DFT results

Crystal & Symmetry & Functional & Result \\
\hline
LaPtAs & P6$_3$/mmc & r²SCAN & interband ε2 (3 eV) 12; interband ε2 (5 eV) 7.1 \\
CrCoPt$_2$ & I4/mmm & r²SCAN & interband ε2 (3 eV) 16; interband ε2 (5 eV) 7.5 \\
Y$_3$S$_2$ & R-3m & r²SCAN & interband ε2 (0.5 eV) 39; interband ε2 (0.75 eV) 31; interband ε2 (1 eV) 32; interband ε2 (1.25 eV) 22; interband ε2 (1.5 eV) 15; interband ε2 (2 eV) 10 \\
calcium-intercalated graphite (CaC$_6$) & - & r²SCAN & interband ε2 (3 eV) 1.4; interband ε2 (5 eV) 2.0 \\
ScRhAgIn & F-43m & r²SCAN & interband ε2 (3 eV) 11; interband ε2 (5 eV) 6.3 \\
Y4Mg3Pd & P4/mmm & r²SCAN & interband ε2 (0.5 eV) 65; interband ε2 (0.75 eV) 37; interband ε2 (1 eV) 26; interband ε2 (1.25 eV) 19; interband ε2 (1.5 eV) 17; interband ε2 (2 eV) 13 \\
HgSnBi$_2$ & R-3m & r²SCAN+rVV10 & interband ε2 (3 eV) 4.0; interband ε2 (5 eV) 1.5 \\
Ta$_2$NiIr & I4/mmm & r²SCAN & interband ε2 (0.5 eV) 57; interband ε2 (0.75 eV) 37; interband ε2 (1 eV) 33; interband ε2 (1.25 eV) 29; interband ε2 (1.5 eV) 32; interband ε2 (2 eV) 33 \\
Zr$_3$Se & Pnma & r²SCAN & interband ε2 (3 eV) 16; interband ε2 (5 eV) 7.5 \\
CaRuAl$_4$ & Pmma & r²SCAN & interband ε2 (3 eV) 16; interband ε2 (5 eV) 9.1 \\
Pd$_3$Pt$_4$Cu & C2/m & r²SCAN & interband ε2 (0.5 eV) 189; interband ε2 (0.75 eV) 94; interband ε2 (1 eV) 56; interband ε2 (1.25 eV) 40; interband ε2 (1.5 eV) 31; interband ε2 (2 eV) 20 \\
YMgInAl & Pmmm & r²SCAN & interband ε2 (0.5 eV) 23; interband ε2 (0.75 eV) 22; interband ε2 (1 eV) 18; interband ε2 (1.25 eV) 17; interband ε2 (1.5 eV) 26; interband ε2 (2 eV) 31 \\
Mg$_2$NiIn & P6$_3$/mmc & r²SCAN & interband ε2 (0.5 eV) 46; interband ε2 (0.75 eV) 18; interband ε2 (1 eV) 12; interband ε2 (1.25 eV) 16; interband ε2 (1.5 eV) 31; interband ε2 (2 eV) 19 \\
Ca$_6$Cu$_2$Si$_7$ & C2/m & r²SCAN & interband ε2 (3 eV) 13; interband ε2 (5 eV) 7.0 \\
SrIrGeSi2 & I4mm & r²SCAN & interband ε2 (3 eV) 14; interband ε2 (5 eV) 8.8 \\
In$_2$As & P-3m1 & r²SCAN+rVV10 & interband ε2 (0.5 eV) 4.8; interband ε2 (0.75 eV) 12; interband ε2 (1 eV) 20; interband ε2 (1.25 eV) 20; interband ε2 (1.5 eV) 29; interband ε2 (2 eV) 36 \\
Mg3InBi & Cmcm & r²SCAN+rVV10 & interband ε2 (0.5 eV) 63; interband ε2 (0.75 eV) 66; interband ε2 (1 eV) 54; interband ε2 (1.25 eV) 52; interband ε2 (1.5 eV) 43; interband ε2 (2 eV) 26 \\
NbCu2Zn & P4/mmm & r²SCAN & interband ε2 (3 eV) 14; interband ε2 (5 eV) 7.6 \\
Mn3ZnC2 & P63/mmc & r²SCAN & interband ε2 (0.5 eV) 53; interband ε2 (0.75 eV) 37; interband ε2 (1 eV) 31; interband ε2 (1.25 eV) 30; interband ε2 (1.5 eV) 30; interband ε2 (2 eV) 22 \\
HfTi$_2$AlC & P4/mmm & r²SCAN & interband ε2 (3 eV) 18; interband ε2 (5 eV) 6.9 \\
Ca$_3$Ir$_2$As$_4$ & C2/m & r²SCAN & interband ε2 (0.5 eV) 36; interband ε2 (0.75 eV) 28; interband ε2 (1 eV) 26; interband ε2 (1.25 eV) 20; interband ε2 (1.5 eV) 16; interband ε2 (2 eV) 12 \\
YSn$_5$ & Pmmn & r²SCAN & interband ε2 (0.5 eV) 123; interband ε2 (0.75 eV) 80; interband ε2 (1 eV) 73; interband ε2 (1.25 eV) 67; interband ε2 (1.5 eV) 55; interband ε2 (2 eV) 37 \\
RhPtIn & P63/mmc & r²SCAN & interband ε2 (0.5 eV) 56; interband ε2 (0.75 eV) 30; interband ε2 (1 eV) 30; interband ε2 (1.25 eV) 36; interband ε2 (1.5 eV) 29; interband ε2 (2 eV) 21 \\
Ca$_3$Cu$_3$Ga & C2/m & r²SCAN & interband ε2 (0.5 eV) 97; interband ε2 (0.75 eV) 49; interband ε2 (1 eV) 32; interband ε2 (1.25 eV) 22; interband ε2 (1.5 eV) 17; interband ε2 (2 eV) 11 \\
Ti$_4$Zn$_2$O & Fd-3m & r²SCAN & interband ε2 (3 eV) 15; interband ε2 (5 eV) 8.1 \\
RhPtIn$_2$ & P4/mmm & r²SCAN & interband ε2 (0.5 eV) 49; interband ε2 (0.75 eV) 34; interband ε2 (1 eV) 18; interband ε2 (1.25 eV) 11; interband ε2 (1.5 eV) 10; interband ε2 (2 eV) 10 \\
FeNiPdPt & I-4m2 & r²SCAN & interband ε2 (0.5 eV) 68; interband ε2 (0.75 eV) 29; interband ε2 (1 eV) 23; interband ε2 (1.25 eV) 33; interband ε2 (1.5 eV) 39; interband ε2 (2 eV) 33 \\
La$_2$Zn$_3$InAl$_4$ & P-4m2 & r²SCAN & interband ε2 (0.5 eV) 39; interband ε2 (0.75 eV) 40; interband ε2 (1 eV) 36; interband ε2 (1.25 eV) 38; interband ε2 (1.5 eV) 29; interband ε2 (2 eV) 29 \\
YPtCuGe2 & I-4m2 & r²SCAN & interband ε2 (0.5 eV) 27; interband ε2 (0.75 eV) 26; interband ε2 (1 eV) 32; interband ε2 (1.25 eV) 17; interband ε2 (1.5 eV) 12; interband ε2 (2 eV) 14 \\
Mo$_2$Ga & I4/mmm & r²SCAN & interband ε2 (0.5 eV) 9.6; interband ε2 (0.75 eV) 12; interband ε2 (1 eV) 15; interband ε2 (1.25 eV) 22; interband ε2 (1.5 eV) 23; interband ε2 (2 eV) 25 \\
MoRhP$_2$ & P6$_3$/mmc & r²SCAN & interband ε2 (0.5 eV) 4.5; interband ε2 (0.75 eV) 5.6; interband ε2 (1 eV) 16; interband ε2 (1.25 eV) 26; interband ε2 (1.5 eV) 24; interband ε2 (2 eV) 19 \\
PdPtCuIn & I-4m2 & r²SCAN & interband ε2 (0.5 eV) 34; interband ε2 (0.75 eV) 17; interband ε2 (1 eV) 15; interband ε2 (1.25 eV) 15; interband ε2 (1.5 eV) 16; interband ε2 (2 eV) 15 \\